Computed values

| Compound | Space group | System | Functional | Maximum phase-matched d_eff at 1064 nm [pm/V] | Phase-matched figure of merit d_eff²/n³ at 1064 nm [pm²/V²] | Powder SHG coefficient at 1064 nm [pm/V] | Largest second-harmonic d coefficient for all-parallel polarisations at a fundamental wavelength of 1064 nm [pm/V] |
|---|---|---|---|---|---|---|---|
| CdKRbSiS₄ | I-4, no. 82 | wavelength: 1064 | at 1064 nm, r2SCAN carried to HSE06's gap by Miller's rule | 8.62 | 9.438 | 7.66 | 10.47 |